DFT results

We ran PBEsol on HgIn4Bi4Te (R3m) and found that its cell volume V (hexagonal axes) is 1122 Å³ and its number of formula units Z is 3.
We ran r²SCAN+rVV10 on Br6CuKTl (#1) and found that its cell volume V is 287.9 Å³ and its number of atoms in the cell is 9.